Simulation summary

With DFT-r2SCAN, we obtain for Er2CdS4 (Fd-3m) (remark: 4f moments left out) a magnetic moment of 0.00 μB/formula unit.

With DFT-r2SCAN, we obtain for Cu2 Ni1 Y6 (Immm, no. 71) a magnetic moment of 0.5 μB/formula unit.

Calculations on Re2 Se5 Te3 W2 (P3m1, no. 156) with TM (remark: another spin order may be lower) yield a magnetic moment of 0.62 μB/formula unit.

With DFT-r2SCAN, we obtain for Co1 Cu1 (P4/mmm, no. 123) a magnetic moment of 1.87 μB/formula unit.